rhombohedral Fe5Co2Ni (space group R3m), Mn at the Fe position (Mn_Fe) (site 2 of 5), 1 out of 20 by DFT (PBEsol) -> energy of substitution 0.30 eV
trigonal NaLiMoBr6 (space group P-31c) by r2SCAN+U+rVV10 -> Mo local moment 1.69 μB
tetragonal YTaO4 (space group I4_1/a), native Y interstitial (Y_i) by r2SCAN with HSE06 band edges (remark: further charges may be stable) -> number of unpaired spins in charge state +3 0.00, number of unpaired spins in charge state +2 1, number of unpaired spins in charge state +1 0.00, number of unpaired spins in charge state 0 1
rhombohedral Rb3K3SnI8 (space group R-3m), 119Sn Mössbauer resonance by r2SCAN+rVV10 -> Sn isomer shift relative to CaSnO3 or SnO2 4.07 mm/s, tin quadrupole splitting Δ -0.02 mm/s, tin electric field gradient (Vzz) 0.20 ×10²¹ V/m², ηQ(Sn) 0.00